When Fe2CoB2 (Immm) is calculated with r²SCAN, the energy above the convex hull is 89 meV atom⁻¹, the E_coh per atom is 5.46 eV/atom, the DOS at the Fermi level is 0.68 per eV per atom, the Sommerfeld parameter γ from the bare DOS at EF is 8.00 mJ/(mol K²) and the crystal density is 7.36 g/cm3.

When Sc8In (I4/mmm) is calculated with r²SCAN, the energy above the convex hull is 73 meV atom⁻¹, the E_coh per atom is 3.94 eV/atom, the DOS at the Fermi level is 1.04 per eV per atom, the Sommerfeld parameter γ from the bare DOS at EF is 22.14 mJ/(mol K²) and the crystal density is 3.59 g/cm3.

We ran r²SCAN on HfTiMoPd (P4mm) and found that its energy above the convex hull is 12 meV atom⁻¹, its E_coh per atom is 5.62 eV/atom, its DOS at the Fermi level is 0.60 per eV per atom, its Sommerfeld parameter γ from the bare DOS at EF is 5.64 mJ/(mol K²), its crystal density is 10.55 g/cm3 and its DFT+SOC formation energy is -0.431 eV/atom.

We ran r²SCAN on Sc2Pt2Zn (Immm) and found that its energy above the convex hull is 46 meV atom⁻¹, its E_coh per atom is 5.27 eV/atom, its DOS at the Fermi level is 0.68 per eV per atom, its Sommerfeld parameter γ from the bare DOS at EF is 8.05 mJ/(mol K²), its crystal density is 10.06 g/cm3 and its DFT+SOC formation energy is -1.080 eV/atom.

We ran r²SCAN on Y3Se2S (Immm) and found that its energy above the convex hull is 14 meV atom⁻¹, its E_coh per atom is 5.49 eV/atom, its DOS at the Fermi level is 0.45 per eV per atom, its Sommerfeld parameter γ from the bare DOS at EF is 6.36 mJ/(mol K²) and its crystal density is 5.50 g/cm3.

When trigonal rubidium hexafluorogermanate (Rb2GeF6) is calculated with r²SCAN, the constant-volume heat capacity at 50 K is 63.0 J/(mol K), the constant-volume heat capacity at 100 K is 109.8 J/(mol K), the constant-volume heat capacity at 200 K is 163.8 J/(mol K), the constant-volume heat capacity at 298 K is 189.9 J/(mol K), the constant-volume heat capacity at 600 K is 214.2 J/(mol K) and the constant-volume heat capacity at 1000 K is 220.5 J/(mol K).

When Sc2Cr4Co3C3 (C2/c) is calculated with r²SCAN, the energy above the convex hull is 75 meV atom⁻¹, the E_coh per atom is 5.10 eV/atom, the DOS at the Fermi level is 0.68 per eV per atom, the Sommerfeld parameter γ from the bare DOS at EF is 19.1 mJ/(mol K²) and the crystal density is 6.12 g/cm3.

When Mn3Cr4CmO12 (Im-3) is calculated with r²SCAN+U, the constant-volume heat capacity at 50 K is 0.25 k_B per atom, the constant-volume heat capacity at 100 K is 0.77 k_B per atom, the constant-volume heat capacity at 200 K is 1.68 k_B per atom, the constant-volume heat capacity at 298 K is 2.21 k_B per atom, the constant-volume heat capacity at 600 K is 2.75 k_B per atom and the constant-volume heat capacity at 1000 K is 2.91 k_B per atom.